{"formula": "hexagonal MoS₂(0001) with a Zn₂SnO₄(101) [spinel (111)] overlayer", "xc": "r2SCAN+rVV10", "separation work [J m⁻²]": 0.445, "smallest cross-interface atomic separation [angstrom]": 2.49, "potential step due to the interface dipole [eV]": 1.88}
{"formula": "Y5CS5", "sg": "P-1", "case": "neutral Y vacancy (site 3 of 3), 33-atom cell, from the pure elements", "xc": "HSE06", "remark": "doubtful: it includes the strain energy of another functional's geometry", "defect formation enthalpy ΔHf [eV]": 3.99}
{"formula": "orthorhombic CdNb₁₅N₁₆", "sg": "#42", "xc": "r2SCAN", "shear modulus [GPa]": 189, "Young modulus [GPa]": 474}
{"formula": "orthorhombic ditantalum pentoxide", "sg": "#59", "case": "T/K = 600", "xc": "r2SCAN", "50% quantile of the κL-weighted phonon frequency distribution [cm-1]": 98, "90% quantile of the κL-weighted phonon frequency distribution [cm-1]": 376}
{"formula": "hexagonal BaPd₃Al₂", "sg": "#191", "xc": "r2SCAN", "shear modulus [GPa]": 42.1, "Young modulus [GPa]": 111, "Poisson coefficient": 0.31, "calculated density [g/cc]": 7.32, "bulk modulus of elasticity [GPa]": 96.7, "A^U": 0.06}
{"formula": "NiCuAl2", "sg": "I-4m2", "xc": "PBEsol", "minimum optical phonon frequency ω_min at the Γ point (imaginary modes negative) [cm-1]": 169.7}
{"formula": "trigonal Rb₂W₃O₉(TeO₃)", "sg": "#159", "xc": "HSE06", "computed band-gap energy [eV]": 4.12}
{"formula": "Mo2MnFe3", "sg": "P63/mmc", "xc": "r2SCAN", "interband ε2 at 3 eV": 20, "interband ε2 at 5 eV": 10}
{"formula": "monoclinic Rb₄CuAgP₂", "sg": "#12", "xc": "r2SCAN+rVV10", "principal EFG component Vzz at the Rb site [×10²¹ V/m²]": -3.52, "Rb-site field-gradient asymmetry parameter": 0.36, "unsigned quadrupole coupling constant (QCC) of Rb [MHz]": 11.4, "highest NQR transition frequency for Rb [MHz]": 5.80, "principal EFG component Vzz at the Cu site [×10²¹ V/m²]": -9.86, "Cu-site field-gradient asymmetry parameter": 0.01}
{"formula": "monoclinic Ga₃BN₃P", "sg": "#8", "case": "lattice fixed to that of Al₃BN₃P", "xc": "r2SCAN", "average nearest-neighbor distance ⟨dNN⟩ [angstrom]": 1.803}
{"formula": "rhombohedral Sr₆HoSc(BO₃)₆", "sg": "#148", "case": "T/K = 300", "xc": "r2SCAN", "κph [W/mK]": 1.6, "isotopically pure lattice thermal conductivity [W/mK]": 1.6, "lattice thermal conductivity κL for 100 nm grains [W/mK]": 1.4, "phonon thermal diffusivity Dph [mm²/s]": 0.72, "ρc_v [MJ/(m³ K)]": 2.26, "heat-capacity-weighted anharmonic linewidth (% of frequency)": 3.2}
{"formula": "rhombohedral Ba₄Zn₃", "sg": "#166", "case": "neutral missing Zn atom (v_Zn) (8-fold site), 28-atom host supercell", "xc": "PBEsol", "density of states within about 0.4 eV of the Fermi energy [states/eV per atom]": 1.109}
{"formula": "2H-WS2", "sg": "P63/mmc", "case": "Bi on S's site, in the growth that favours it most", "xc": "r2SCAN+rVV10 with HSE06 band edges", "defect formation energy at mid-gap [eV]": 1.37}
{"formula": "rock-salt strontium monosulfide", "case": "electrons in the conduction band", "xc": "HSE06 + spin-orbit coupling", "Seebeck coefficient at 600 K and a carrier concentration of 1e+18 cm⁻³ [uV/K]": -583, "Seebeck coefficient at 600 K and a carrier concentration of 1e+19 cm⁻³ [uV/K]": -386, "Seebeck coefficient at 600 K and a carrier concentration of 1e+20 cm⁻³ [uV/K]": -197, "Seebeck coefficient at 600 K and a carrier concentration of 1e+21 cm⁻³ [uV/K]": -60}
{"formula": "trigonal La₉Co₂NiBi₃", "sg": "#164", "xc": "MS-PBEl", "remark": "doubtful: the cells may differ in a second way, such as a distortion that only some of them made, so their differences needn't come from the stated change", "density of states within about 0.4 eV of the Fermi energy [states/eV per atom]": 0.940}
{"formula": "orthorhombic SrCaZnSbAs", "sg": "#36", "xc": "r2SCAN+rVV10", "shear modulus [GPa]": 26.5, "Young modulus [GPa]": 66.8, "Poisson coefficient": 0.26, "calculated density [g/cc]": 4.70, "bulk modulus of elasticity [GPa]": 45.6, "A^U": 0.44}
{"formula": "CsCuSe", "sg": "Cmcm", "xc": "PBE0+SOC", "computed Eg^dir [eV]": 3.408, "Hill-averaged shear modulus GH [GPa]": 5.98, "E_Hill [GPa]": 15.71, "ν (Hill average)": 0.313, "longitudinal wave speed cL in a polycrystal [km/s]": 2.332, "transverse sound velocity vt of the polycrystalline aggregate [km/s]": 1.216}
{"formula": "tetragonal RhCuGa₂", "sg": "#119", "xc": "r2SCAN", "shortest Cu–Ga distance [angstrom]": 2.56, "shortest Rh–Ga distance [angstrom]": 2.56}
{"formula": "hexagonal Rb₅PtAs₂", "sg": "#194", "xc": "r2SCAN+rVV10", "shear modulus [GPa]": 6.0, "Young modulus [GPa]": 16.1, "Poisson coefficient": 0.35, "calculated density [g/cc]": 4.39, "bulk modulus of elasticity [GPa]": 18.4, "A^U": 4.5}
{"formula": "tetragonal DyBi₂O₄I", "sg": "#123", "case": "missing Bi atom (v_Bi)", "xc": "r2SCAN with HSE06 band edges", "remark": "further charges may be stable", "luminescence band width at room temperature for capture of an electron by the defect with charge -2 [eV]": 0.57}
{"formula": "orthorhombic Mg₂HgTe₃", "sg": "#36", "xc": "HSE06", "computed band-gap energy [eV]": 2.19}
{"formula": "rhombohedral calcium hexafluoroplatinate(IV)", "sg": "#148", "observed": "density 4.86 g/cm³ (LiSbF6 type, powder)", "xc": "r2SCAN", "hull distance [meV atom⁻¹]": 0.0, "energy of cohesion [eV/atom]": 4.22, "calculated density [g/cc]": 4.95, "formation energy E_f calculated with spin–orbit coupling (SOC) [eV/atom]": -2.607}
{"formula": "LiNbO3-type ZnTiO3", "sg": "R3c", "case": "electrons", "xc": "r2SCAN + spin-orbit coupling", "max. power factor/τ (T = 300 K) [×10¹⁰ W/(m K² s)]": 43, "max. power factor/τ (T = 600 K) [×10¹⁰ W/(m K² s)]": 47, "max. power factor/τ (T = 900 K) [×10¹⁰ W/(m K² s)]": 44}
{"formula": "orthorhombic TiMo₂Sn", "sg": "#40", "xc": "r2SCAN", "Sn 5p PDOS per atom integrated over occupied states": 2.9, "occupied Sn 5p band centre relative to EF [eV]": -3.46}